Calculated properties

At the r²SCAN level, Ho5CuS4 (space group C2/m, #12) (remark: 4f moments left out) shows a net magnetic moment of 0.00 μB per formula unit.
At the TASK level, rocksalt NpTe (remark: other calculations of this phase find no net moment) shows a net magnetic moment of 4.86 μB per formula unit.
According to r²SCAN, F$_{5}$MnNaRb (space group Pmmm) (remark: another spin order may be lower) has a net magnetic moment of 4.0 μB per formula unit.
According to r2SCAN+U, Mn4OF6 (space group P42/nmc) has a net magnetic moment of 0.00 μB per formula unit.